| Crystal | Symmetry | Method | Result |
|---|---|---|---|
| Nb6CrGa | Pm-3 | r²SCAN | energy above hull 30 meV/atom; cohesive energy 5.72 eV/atom; states at Fermi level 0.62 per eV per atom; unenhanced Sommerfeld coefficient 11.68 mJ/(mol K²); density 8.22 g/cm³ |
| Cu2NiS3 | Imm2 | r²SCAN | energy above hull 22 meV/atom; cohesive energy 3.89 eV/atom; states at Fermi level 0.69 per eV per atom; unenhanced Sommerfeld coefficient 9.78 mJ/(mol K²); density 4.61 g/cm³ |
| CaLaY2 | R-3m | r²SCAN | energy above hull 84 meV/atom; cohesive energy 3.48 eV/atom; states at Fermi level 1.31 per eV per atom; unenhanced Sommerfeld coefficient 12.36 mJ/(mol K²); density 4.09 g/cm³ |
| Sc3Pd2Zn | P4/mmm | r²SCAN | energy above hull 0.0 meV/atom; cohesive energy 4.37 eV/atom; states at Fermi level 0.58 per eV per atom; unenhanced Sommerfeld coefficient 8.16 mJ/(mol K²); density 6.34 g/cm³ |
| W2Ni3Pt4 | C2/m | r²SCAN | energy above hull 0.0 meV/atom; cohesive energy 6.10 eV/atom; states at Fermi level 0.44 per eV per atom; unenhanced Sommerfeld coefficient 9.36 mJ/(mol K²); density 17.84 g/cm³; formation energy with spin-orbit coupling -0.238 eV/atom |
| In2Ga4Al | Cmmm | r²SCAN | energy above hull 109 meV/atom; cohesive energy 2.71 eV/atom; states at Fermi level 0.39 per eV per atom; unenhanced Sommerfeld coefficient 6.51 mJ/(mol K²); density 6.32 g/cm³ |
| La8SiTe4S3 | R-3m | r²SCAN+rVV10 | energy above hull 13 meV/atom; cohesive energy 5.59 eV/atom; states at Fermi level 0.47 per eV per atom; unenhanced Sommerfeld coefficient 17.6 mJ/(mol K²); density 6.03 g/cm³; formation energy with spin-orbit coupling -1.970 eV/atom |
| NbVCrRu | P4mm | r²SCAN | energy above hull 78 meV/atom; cohesive energy 5.39 eV/atom; states at Fermi level 0.55 per eV per atom; unenhanced Sommerfeld coefficient 5.16 mJ/(mol K²); density 8.76 g/cm³ |